DFT results

Cd2Hg3S6Zn (Cm) by GAM -> unit-cell volume 634.0 Å³, number of formula units Z 2, volume per atom 26.42 Å³
Ca2Pt3AuGe4 (P-4m2) by DFT-r2SCAN -> cell volume (Z = 1) 191.9 Å³, volume per atom 19.19 Å³
Ti2Ta2Co3RuAl8 (Fmm2) by DFT-r2SCAN -> conventional cell volume 943.8 Å³, number of formula units Z 4
Al4As3Bi (P-43m) by PET-OMAD-S (machine-learned potential) -> cell volume V 199.4 Å³, number of atoms in the cell 8
Al2AsGa2P3 (Pm) by MACE-MPA-0 (machine-learned potential) -> cell volume (8 atoms) 172.5 Å³
ZnAsS (Pnma) by SevenNet-0 (machine-learned potential) -> unit cell volume (12 atoms) 269.9 Å³, volume per atom 22.49 Å³
In7O32TiV8 (C2/m) by DFT-HSE06 -> unit cell volume (Z = 2) 1293 Å³
GaLaSb2 (I-42d) by DFT-r2SCAN -> unit cell volume 893.8 Å³, number of atoms in the cell 32, volume per atom 27.93 Å³
Ca2Ge (P63/mmc) by r2SCAN+rVV10 -> unit-cell volume (6 atoms) 156.0 Å³
Zn3BeS4 (R3m) by DFT-HSE06 -> unit cell volume (hexagonal axes, 24 atoms) 445.2 Å³
Ga4P3Sb (Cm) by PET-OMat-S (machine-learned potential) -> unit cell volume (16 atoms) 367.1 Å³
PtAg2Cu3 (P2/m) by BLYP -> conventional cell volume (6 atoms) 92.32 Å³, volume per atom 15.39 Å³
Ge3SiSn2 (P3m1) by DFT-PBEsol -> unit cell volume 312.6 Å³, number of formula units Z 2
CoNi (Pmma) by DFT-r2SCAN -> unit cell volume (4 atoms) 42.52 Å³
Ba2CuSe3 (P-6) by PET-MAD-S 1.6 (machine-learned potential) -> unit cell volume 235.9 Å³, number of formula units Z 1, volume per atom 39.32 Å³
MoNV2 (P4/nmm) by SevenNet-l3i5 (machine-learned potential) -> volume of the conventional unit cell (Z = 2) 96.30 Å³
Ti3Os2Ir (P-3m1) by DFT-r2SCAN -> volume of the unit cell (Z = 1) 87.84 Å³
LuZrN2 (R-3m) by DFT-r2SCAN -> unit cell volume (hexagonal axes, 12 atoms) 150.5 Å³, volume per atom 12.54 Å³
Ba6O15Pd5 (R32) by DFT-r2SCAN -> conventional cell volume (hexagonal axes) 1194 Å³, number of atoms in the cell 78
InMn2Ti (P4/mmm) by DFT-PBEsol (remark: doubtful) -> conventional cell volume 57.35 Å³, number of atoms in the cell 4
AgCCd2Cl (P4/mmm) by PBEsol+D3(BJ) -> cell volume V (5 atoms) 85.67 Å³
NdTe3Tm (Pnma) by r2SCAN+rVV10 -> unit cell volume (20 atoms) 629.2 Å³
CeIr2Si2 (I4/mmm) by DFT-PBE -> unit cell volume (10 atoms) 170.4 Å³, volume per atom 17.04 Å³
CdCl2 (R-3m) by DFT (LDA) -> cell volume (hexagonal axes) 207.7 Å³, number of formula units Z 3
AlAs2Ga (P3m1) by DFT (LDA) -> unit cell volume 179.4 Å³, number of atoms in the cell 8
As5Ga6P (P3m1) by MACE-MPA-0+D3(BJ) (machine-learned potential) -> volume of the unit cell (Z = 1) 270.0 Å³
CsCl-type CsH by DFT (LDA) -> conventional cell volume 48.87 Å³, number of atoms in the cell 2
Co5Rh3Ru (Fmm2) by DFT-PBEsol -> unit cell volume (Z = 4) 424.9 Å³
GeSn3 (Cc) by DFT-r2SCAN -> unit cell volume 466.1 Å³, number of formula units Z 4, volume per atom 29.13 Å³
Ca2Gd3O13Si3 (P63/m) by DFT-r2SCAN -> cell volume V (Z = 2) 536.3 Å³
C2Co5Ta3 (P4/mbm) by DFT-PBE -> cell volume (Z = 2) 229.4 Å³
Sn2Sr (P-3m1) by DFT-PBEsol -> unit-cell volume 95.78 Å³, number of atoms in the cell 3, volume per atom 31.93 Å³